Calculated properties

Crystal & Space group & Functional & Result \\
\hline
Ca3Rh4Ga2 & C2/m & r²SCAN & ρ × λ (worst axis) 42.1 ×10⁻¹⁶ Ω m² \\
La2NiAu3Al4 & P-4m2 & r²SCAN & ρ × λ (worst axis) 31.9 ×10⁻¹⁶ Ω m² \\
YPt2CuSi2 & P-3m1 & r²SCAN & ρ × λ (worst axis) 26.1 ×10⁻¹⁶ Ω m² \\
HoCuPb & P6_3/mmc & r²SCAN & ρ × λ (worst axis) 41.6 ×10⁻¹⁶ Ω m² \\
La5SbTe5 & C2/m & r²SCAN+rVV10 & ρ × λ (worst axis) 42.0 ×10⁻¹⁶ Ω m² \\
Zr3Ru2Cu & P4/mmm & r²SCAN & ρ × λ (worst axis) 27.7 ×10⁻¹⁶ Ω m² \\
Ba3YBi2O9 & P-3m1 & r²SCAN & ρ × λ (worst axis) 184 ×10⁻¹⁶ Ω m² \\
Ca4Ag2AuIn & R-3m & r²SCAN & ρ × λ (worst axis) 25.4 ×10⁻¹⁶ Ω m² \\
Co2MnGa & P4/mmm & r²SCAN & ρ × λ (worst axis) 13.7 ×10⁻¹⁶ Ω m²; transport spin polarisation 56 % \\
Zn6Ga12Sn & R-3m & r²SCAN & ρ × λ (worst axis) 12.4 ×10⁻¹⁶ Ω m² \\
ordered BaAu2In0.5Ga1.5 & P-4m2 & r²SCAN & ρ × λ (worst axis) 27.1 ×10⁻¹⁶ Ω m² \\
Sr2Zn2Al & C2/m & r²SCAN & ρ × λ (worst axis) 44.6 ×10⁻¹⁶ Ω m²; transport spin polarisation 4 % \\
Sc4As2PS & P2/m & r²SCAN & ρ × λ (worst axis) 22.7 ×10⁻¹⁶ Ω m² \\
HfCoZn & Cmcm & r²SCAN & ρ × λ (worst axis) 21.7 ×10⁻¹⁶ Ω m² \\
Na3NpTi2S6 & C2/m & r²SCAN & ρ × λ (worst axis) 667 ×10⁻¹⁶ Ω m²; transport spin polarisation 100 % \\
Fe3Pd12Al & P4/mmm & r²SCAN & ρ × λ (worst axis) 19.9 ×10⁻¹⁶ Ω m²; transport spin polarisation 50 % \\